Simulation summary

Calculations on Ag1 Zn17 Zr1 (R3m) with DFT-r2SCAN yield an average net Bader charge per Zr atom of 1.44 e, an average net Bader charge per Ag atom of -0.20 e and an average net Bader charge per Zn atom of -0.07 e.
With DFT-r2SCAN, we obtain for Au1 Ca1 In2 Pt1 (P4/nmm) an average net Bader charge per Ca atom of 1.47 e, an average net Bader charge per Pt atom of -1.55 e, an average net Bader charge per Au atom of -0.79 e and an average net Bader charge per In atom of 0.44 e.